1. Cd$_{5}$Ga$_{2}$Se$_{8}$ (I-4m2): r2SCAN+rVV10 hole mass (in the ab plane) 0.92 m_e, hole mass (along c) 0.91 m_e
2. Mn$_{5}$Ti(PO$_{4}$)$_{6}$ (P1): r2SCAN+U hole mass (at 17° from [101]) 1.5 m_e, hole mass (at 6° from [1−1−1]) 6.6 m_e, hole mass (at 18° from [110]) 12 m_e